Computed values

formula; space group; theory; unit cell volume [Å³]; number of atoms in the cell
NbNi4Cu4InGa6; P-43m; r2SCAN+rVV10; 209.9; 16